{"formula": "cubic spinel Zn2GeO4", "xc": "r2SCAN meta-GGA", "highest polar longitudinal optical phonon frequency [cm-1]": 753}
{"formula": "rhombohedral Sm(HCO2)3", "sg": "R3m", "xc": "r2SCAN meta-GGA", "highest polar longitudinal optical phonon frequency [cm-1]": 3052}
{"formula": "AgSc(SO4)2", "sg": "C2/m", "xc": "r2SCAN meta-GGA", "highest polar longitudinal optical phonon frequency [cm-1]": 1281}
{"formula": "rhombohedral In1 S2 Sc1", "sg": "R-3m", "xc": "r2SCAN meta-GGA", "highest polar longitudinal optical phonon frequency [cm-1]": 363}